{"compound": "Sr2Ag2Sn", "space_group": "C2/c", "system": "(110) surface, ending in half a plane of Sr over Ag", "method": "r²SCAN", "half the trace of the surface stress tensor (tensile positive) [N/m]": 0.8}
{"compound": "hexagonal Ca₅As₃(10-11) slab", "space_group": "#193", "system": "terminated by a half-occupied layer of Ca, with As beneath", "method": "r2SCAN+rVV10", "half the trace of the surface stress tensor (tensile positive) [N/m]": 0.0}
{"compound": "monoclinic MgIn₂F₄(110) slab", "space_group": "#15", "system": "In-terminated, with F beneath", "method": "r²SCAN", "half the trace of the surface stress tensor (tensile positive) [N/m]": 0.1}
{"compound": "tetragonal Ti₂CrPt(001) slab", "space_group": "#123", "system": "terminated by a half-occupied layer of Pt, with Ti beneath", "method": "r²SCAN", "half the trace of the surface stress tensor (tensile positive) [N/m]": 2.7}
{"compound": "trigonal Pd₂₅Ge₉(0001) slab", "space_group": "#147", "system": "terminated by a half-occupied layer of Pd, with 3 Pd beneath", "method": "r²SCAN", "half the trace of the surface stress tensor (tensile positive) [N/m]": 2.1}
{"compound": "Bi2In2Te5", "space_group": "P-3m1", "system": "(10-11) surface, ending in half a plane of Te over Te and Te", "method": "r2SCAN+rVV10", "half the trace of the surface stress tensor (tensile positive) [N/m]": 0.5}
{"compound": "trigonal Mg₂Pd₃Cu(10-10) slab", "space_group": "#164", "system": "MgPd-terminated, with PdCu beneath", "method": "r²SCAN", "half the trace of the surface stress tensor (tensile positive) [N/m]": 2.0}
{"compound": "rhombohedral LaMg₂Ni₉(10-11) slab", "space_group": "#166", "system": "terminated by a half-occupied layer of La, with Ni beneath", "method": "r²SCAN", "half the trace of the surface stress tensor (tensile positive) [N/m]": 1.8}
{"compound": "tetragonal Sr₄Ca₅(100) slab", "space_group": "#139", "system": "terminated by a half-occupied layer of Sr₂Ca, with 2 Ca beneath", "method": "r²SCAN", "half the trace of the surface stress tensor (tensile positive) [N/m]": 0.2}
{"compound": "FeNiRh4Al2", "space_group": "P4/mmm", "system": "(101) surface, ending in half a plane of FeNi over 2 Rh", "method": "r²SCAN", "half the trace of the surface stress tensor (tensile positive) [N/m]": 2.0}
{"compound": "orthorhombic Zr₃ZnO(130) slab", "space_group": "#63", "system": "Zn-terminated, with Zr beneath", "method": "r²SCAN", "half the trace of the surface stress tensor (tensile positive) [N/m]": 2.0}
{"compound": "monoclinic Ge₃SeS₂(10-2) slab", "space_group": "#11", "system": "Ge-terminated, with GeS beneath", "method": "r2SCAN+rVV10", "half the trace of the surface stress tensor (tensile positive) [N/m]": 0.3}
{"compound": "orthorhombic titanium (Ti)", "space_group": "#63", "system": "(021) surface, Ti-terminated, with Ti and Ti beneath", "method": "r²SCAN", "half the trace of the surface stress tensor (tensile positive) [N/m]": 0.7}
{"compound": "tetragonal Pd₅SnSi(101) slab", "space_group": "#123", "system": "terminated by a half-occupied layer of Pd, with Pd and Pd beneath", "method": "r²SCAN", "half the trace of the surface stress tensor (tensile positive) [N/m]": 1.7}
{"compound": "tetragonal SrSbSe₂F(111) slab", "space_group": "#129", "system": "Sr-terminated, with Se beneath", "method": "r2SCAN+rVV10", "half the trace of the surface stress tensor (tensile positive) [N/m]": -0.1}
{"compound": "Ti3Ni4Zn", "space_group": "R-3m", "system": "(0001) surface, ending in half a plane of Zn over Ni", "method": "r²SCAN", "half the trace of the surface stress tensor (tensile positive) [N/m]": 0.8}
{"compound": "monoclinic Li(O₂)₄(010) slab", "space_group": "#10", "system": "terminated by a half-occupied layer of O, with 2 O and LiO₂ beneath", "method": "r2SCAN+rVV10", "half the trace of the surface stress tensor (tensile positive) [N/m]": 0.0}
{"compound": "rhombohedral Hf₂GaC(10-11) slab", "space_group": "#166", "system": "terminated by a half-occupied layer of Ga, with Hf beneath", "method": "r²SCAN", "half the trace of the surface stress tensor (tensile positive) [N/m]": 1.4}
{"compound": "monoclinic NiCr₂S₄(100) slab", "space_group": "#12", "system": "terminated by a half-occupied layer of Ni, with S beneath", "method": "r²SCAN", "half the trace of the surface stress tensor (tensile positive) [N/m]": 0.6}
{"compound": "orthorhombic lithium hydrogen selenite (LiHSeO₃)", "space_group": "#19", "system": "(102) surface, LiHO₂-terminated, with O beneath", "method": "r²SCAN", "half the trace of the surface stress tensor (tensile positive) [N/m]": 0.0}
{"compound": "trigonal AgTi₃S₆(2-1-14) slab", "space_group": "#163", "system": "terminated by 3 S, with AgTi₃ beneath", "method": "r²SCAN", "half the trace of the surface stress tensor (tensile positive) [N/m]": 0.5}
{"compound": "monoclinic Y₃CuAl₃(010) slab", "space_group": "#12", "system": "Y₃CuAl₃-terminated, with Y₃CuAl₃ beneath", "method": "r²SCAN", "half the trace of the surface stress tensor (tensile positive) [N/m]": 1.0}
{"compound": "tetragonal DyNiSb₂(100) slab", "space_group": "#129", "system": "DyNiSb₂-terminated, with DyNiSb₂ beneath", "method": "r²SCAN", "half the trace of the surface stress tensor (tensile positive) [N/m]": 1.5}
{"compound": "YRu2Ge2", "space_group": "I4/mmm", "system": "(001) surface, ending in half a plane of Y over Ge", "method": "r²SCAN", "half the trace of the surface stress tensor (tensile positive) [N/m]": 0.3}
{"compound": "orthorhombic SrSn₄(010) slab", "space_group": "#63", "system": "terminated by a half-occupied layer of Sn, with Sn beneath", "method": "r²SCAN", "half the trace of the surface stress tensor (tensile positive) [N/m]": 0.0}
{"compound": "orthorhombic manganese mononitride (MnN)", "space_group": "#59", "system": "(010) surface, N-terminated, with Mn beneath", "method": "r²SCAN", "half the trace of the surface stress tensor (tensile positive) [N/m]": 3.4}
{"compound": "orthorhombic Sc₄O(010) slab", "space_group": "#64", "system": "Sc-terminated, with Sc and O beneath", "method": "r²SCAN", "half the trace of the surface stress tensor (tensile positive) [N/m]": 0.4}
{"compound": "B19 VPt(100) slab", "system": "VPt-terminated, with VPt beneath", "method": "r²SCAN", "half the trace of the surface stress tensor (tensile positive) [N/m]": 1.8}
{"compound": "orthorhombic ScPtSi(100) slab", "space_group": "#62", "system": "terminated by a half-occupied layer of Sc, with PtSi beneath", "method": "r²SCAN", "half the trace of the surface stress tensor (tensile positive) [N/m]": 0.4}
{"compound": "CoF2", "space_group": "P42/mnm", "system": "(100) surface, ending in F over Co", "method": "r2SCAN+U", "half the trace of the surface stress tensor (tensile positive) [N/m]": 1.2}
{"compound": "orthorhombic FeIr₂(001) slab", "space_group": "#63", "system": "FeIr₂-terminated, with FeIr₂ beneath", "method": "r²SCAN", "half the trace of the surface stress tensor (tensile positive) [N/m]": 3.4}
{"compound": "Dy4MgRh", "space_group": "F-43m", "system": "(110) surface, ending in Mg over Rh, 5 Dy and Dy6Mg2Rh2", "method": "r²SCAN", "half the trace of the surface stress tensor (tensile positive) [N/m]": 0.6}